tin(II) bromide iodide (Pnma) by r2SCAN+rVV10 → DOS effective mass of electrons mde 1.519 m_0, m*e along the lightest axis 0.25 m_0, m*e along the heaviest axis 1.901 m_0, energy separation to the next conduction band at the CBM 0.14 eV, hole DOS mass 2.468 m_0, minimum eigenvalue of the hole effective-mass tensor 1.149 m_0
chromous chloride (Pnnm), u: 5.7, double counting: following, kelvin: 600 by PBEsol+DMFT at 600 K with U = 5.7 eV, paramagnetic → calculated paramagnetic-phase band gap from dynamical mean-field theory 2.1 eV, maximum persistent local moment μ_loc (one Cartesian component, paramagnetic DMFT) 4.0 μB, largest single-axis instantaneous local moment from dynamical mean-field theory 4.01 μB